{"formula": "rhombohedral La2Zn17", "sg": "R-3m", "xc": "PET-OMat-S (machine-learned potential)", "volume of the conventional unit cell (hexagonal axes, Z = 3) [Å³]": 965.9}
{"formula": "rhombohedral Co4Ge2Zn", "sg": "R-3m", "xc": "r²SCAN", "cell volume (hexagonal axes, Z = 3) [Å³]": 256.6, "volume per atom [Å³]": 12.22}
{"formula": "rhombohedral perovskite KNbO3", "xc": "PET-OMAD-S (machine-learned potential)", "cell volume (hexagonal axes) [Å³]": 193.1, "number of atoms in the cell": 15}
{"formula": "monoclinic O6Si2Ti", "sg": "C2", "xc": "GGA-PBE", "volume of the conventional unit cell [Å³]": 276.3, "number of formula units Z": 2}
{"formula": "trigonal GeSn2Zr3", "sg": "P3m1", "xc": "HSE", "unit cell volume [Å³]": 152.1, "number of atoms in the cell": 6}
{"formula": "orthorhombic MoN3Y", "sg": "Pmc21", "xc": "GGA-PBEsol", "volume of the unit cell (Z = 2) [Å³]": 126.6, "volume per atom [Å³]": 12.66}
{"formula": "GeSnSTe", "sg": "P21/m", "xc": "GGA-PBEsol", "volume of the conventional unit cell (8 atoms) [Å³]": 197.5}
{"formula": "1T-SnSe2", "sg": "P-3m1", "xc": "r2SCAN+D3(BJ)", "unit-cell volume [Å³]": 78.89, "number of formula units Z": 1}
{"formula": "rhombohedral MgSrTe2", "sg": "R-3m", "xc": "r²SCAN", "unit cell volume (hexagonal axes, Z = 3) [Å³]": 380.5}
{"formula": "Be4As2O", "sg": "R-3", "xc": "r2SCAN+rVV10", "unit cell volume (hexagonal axes) [Å³]": 1865, "number of formula units Z": 18}
{"formula": "AuBi2F8", "sg": "C2/m", "xc": "GGA-PBEsol", "unit-cell volume [Å³]": 311.3, "number of formula units Z": 2, "volume per atom [Å³]": 14.15}
{"formula": "orthorhombic Cu3NiRu", "sg": "Imm2", "xc": "GGA-PBEsol", "volume of the unit cell (10 atoms) [Å³]": 116.1, "volume per atom [Å³]": 11.61}
{"formula": "trigonal Au2CuInSb", "sg": "P3m1", "xc": "PET-OMAD-S (machine-learned potential)", "volume of the conventional unit cell (Z = 1) [Å³]": 98.55, "volume per atom [Å³]": 19.71}
{"formula": "Mo5Si", "sg": "Cmmm", "xc": "vdW-DF3-opt1", "unit cell volume (Z = 2) [Å³]": 178.9, "volume per atom [Å³]": 14.91}
{"formula": "cubic AgCuSb", "sg": "F-43m", "xc": "HSE", "unit-cell volume (12 atoms) [Å³]": 236.8}
{"formula": "monoclinic CuPSe3Tl", "sg": "P21/c", "xc": "r²SCAN", "unit cell volume (24 atoms) [Å³]": 615.4}
{"formula": "hexagonal NiO", "sg": "P63/mmc", "xc": "rigid-ion Morse (force field)", "unit-cell volume [Å³]": 43.84, "number of atoms in the cell": 4, "volume per atom [Å³]": 10.96}
{"formula": "Rb10Cu7Hg5Te20", "sg": "P-4m2", "xc": "r²SCAN", "cell volume V [Å³]": 1370, "number of formula units Z": 1, "volume per atom [Å³]": 32.63}
{"formula": "triclinic C2N2SnTe2", "sg": "P-1", "xc": "DFT-LDA", "unit cell volume [Å³]": 309.0, "number of atoms in the cell": 14, "volume per atom [Å³]": 22.07}
{"formula": "tetragonal PbSeSnTe", "sg": "P4/nmm", "xc": "DFT-LDA", "unit cell volume [Å³]": 236.1, "number of atoms in the cell": 8}
{"formula": "trigonal Bi3Ca4LaO", "sg": "P-31m", "xc": "r²SCAN", "unit cell volume [Å³]": 502.2, "number of formula units Z": 2}
{"formula": "Sc2Zr2Fe2Si3Ge", "sg": "Cm", "xc": "r2SCAN+rVV10", "conventional cell volume [Å³]": 321.4, "number of formula units Z": 2}
{"formula": "tetragonal Al5CuRu4", "sg": "P4/mmm", "xc": "r²SCAN", "conventional cell volume [Å³]": 132.2, "number of formula units Z": 1}
{"formula": "orthorhombic Cd2GeLa2", "sg": "Cmcm", "xc": "MACE-MPA-0 (machine-learned potential)", "unit cell volume [Å³]": 570.3, "number of formula units Z": 4}